First-principles data

Sc₃Bi₂Te (scandium bismuth telluride) [No. 164], (101̄3) facet by DFT (r2SCAN) -> WF 3.7 eV
vanadium disilicide [No. 70], (311) facet by DFT (r2SCAN) -> WF 4.4 eV; vs experiment: VSi2 (P6222): work function = 3.2 eV (298 K)
Hf2CSe [P63/mmc], (11-20) surface, 6.8 Å film by hybrid DFT (HSE06) -> WF 3.7 eV
zirconium diantimonide [No. 140], (110) facet by DFT (r2SCAN) -> WF 4.6 eV
Co3Ni [I4/mmm], (100) surface, 7.0 Å film by DFT (r2SCAN) -> WF 4.5 eV
intermetallic TmMgGa [No. 189], (0001) facet, Tm₃Ga termination above Mg₃Ga₂ by DFT (r2SCAN) -> WF 3.6 eV
intermetallic MgLa₂Co₂ [No. 12], (100) facet, slab thickness = 8.7 Å by rMS-RPBEl -> WF 2.7 eV
intermetallic BaIn₄ [No. 139], (112) facet, In termination above BaIn₂ by DFT (r2SCAN) -> WF 3.6 eV
Ti2B3 [Cmcm], (010) surface by DFT (r2SCAN) -> WF 3.8 eV
Cu3MgFe2O8 [R-3m], (10-11) surface, ending in half a plane of O over O by DFT (r2SCAN) -> WF 6.8 eV
TaMnRuRh [F-43m], (111) surface, ending in Mn over Ru by DFT (r2SCAN) -> WF 4.2 eV
intermetallic Ti₂NbPd [No. 123], (110) facet, slab thickness = 11.2 Å by DFT (PBEsol) -> WF 4.3 eV
TiFeRuSi (titanium iron ruthenium silicide) [No. 129], (100) facet, non-spin-polarized by DFT (r2SCAN) -> WF 4.4 eV
intermetallic Ru₄Ni [No. 71], (010) facet, slab thickness = 7.4 Å by optB86b-vdW -> WF 5.2 eV
intermetallic Ta₄Zn₃ [No. 191], (101̄0) facet, half a plane of Ta termination above Ta₂Zn by DFT (r2SCAN) -> WF 4.0 eV
Ce₄Ni₃N₇ (cerium nickel nitride) [No. 71], (017) facet, non-spin-polarized by r2SCAN+rVV10 -> WF 4.0 eV
ThPt₄Si (thorium platinum silicide) [No. 191], (101̄1) facet by DFT (PBEsol) -> WF 4.3 eV
intermetallic Pt₅Zn₃ [No. 65], (111) facet by DFT (r2SCAN) -> WF 4.9 eV
LuRu₃O₉ (lutetium ruthenium oxide) [No. 11], (001) facet, 2 O termination above 2 O and Ru₂O by DFT (r2SCAN) -> WF 6.8 eV
Li₂PtSi₃ (lithium platinum silicide) [No. 194], (101̄1) facet by DFT (r2SCAN) -> WF 4.2 eV
UHg2 [P6/mmm], (11-20) surface, 10.1 Å film by DFT (LDA) -> WF 4.3 eV
Ba₂RhO₄ (barium rhodium oxide) [No. 139], (101) facet, Ba termination above O by DFT (r2SCAN) -> WF 1.9 eV
YZrAs (yttrium zirconium arsenide) [No. 139], (101) facet, half a plane of Y termination above Zr by DFT (r2SCAN) -> WF 3.2 eV
AgIn₃Sb₂Te₂ [No. 115], (101) facet, In termination above Sb and Ag by r2SCAN+rVV10 -> WF 4.1 eV
Ni2Si [P-62m], (11-21) surface, ending in 2 Si over 2 Ni by DFT (r2SCAN) -> WF 5.0 eV; vs experiment: Ni2Si (Pnma): work function = 4.94 eV
intermetallic Co₆GaAl₅ [No. 65], (010) facet, Co₂GaAl termination above Co₂Al₂ by DFT (r2SCAN) -> WF 4.7 eV
intermetallic RhPt [No. 141], (110) facet, slab thickness = 5.4 Å by DFT (r2SCAN) -> WF 5.1 eV
intermetallic Sr₃Mg₂Au₃Sn [No. 38], (010) facet, slab thickness = 13.5 Å by hybrid DFT (HSE06) -> WF 2.8 eV
CaPtSi₃ (calcium platinum silicide) [No. 107], (101) facet, half a plane of Ca termination above Si by DFT (r2SCAN) -> WF 3.2 eV
Fe7Ni3 [C2/m], (11-2) surface by DFT (r2SCAN) -> WF 4.8 eV
Zr₄TiSiSb₂ [No. 140], (110) facet by r2SCAN+rVV10 -> WF 4.0 eV
Pr₂Ni₅B₄ (praseodymium nickel boride) [No. 12], (001) facet, Pr termination above B by DFT (r2SCAN) -> WF 1.9 eV